| Formula | Space group | Method | Formation energy from the elements [eV/atom] | lab value |
|---|---|---|---|---|
| hexagonal Y3SnN2 | P6_3/mmc | r2SCAN | -1.54 | - |
| rhombohedral SnSb2Te4 | R-3m | r²SCAN+rVV10 | -0.18 | formation enthalpy -140.4 kJ/mol (298 K, EMF) |
| RbCoTiSe3 | P21/m | r2SCAN | -1.11 | - |
| orthorhombic Co3Cu2Ga8 | Cmmm | r2SCAN | -0.13 | - |
| tetragonal Sr3CaMn2FeO10 | I4mm | r²SCAN+U | -2.51 | - |
| rhombohedral Au3InSnBi | R3 | RPA@r²SCAN | -0.01 | - |
| cubic FrOs2O6 | Fd-3m | r2SCAN | -1.34 | - |
| TiV5Ga2 | P-4m2 | r2SCAN | -0.25 | - |
| monoclinic Cu2HgGeTeSe3 | Cm | r²SCAN+rVV10 | -0.24 | - |
| orthorhombic Na2ScCl5 | Cmcm | r²SCAN+rVV10 | -2.27 | - |
| C16H13ClFN3O2S | P-1 | r²SCAN+rVV10 | -0.12 | - |
| LaLuCN2O2 | P3m1 | mBEEF | -2.33 | - |
| Hf4MoSe8Te2 | P3m1 | r²SCAN+rVV10 | -1.17 | - |
| cubic KBaTi2O6 | Fm-3m | r2SCAN | -2.94 | - |
| hexagonal Al2C | P6_3/mmc | r2SCAN | -0.07 | - |
| hexagonal NaCdP | P6_3/mmc | PBEsol | -0.27 | - |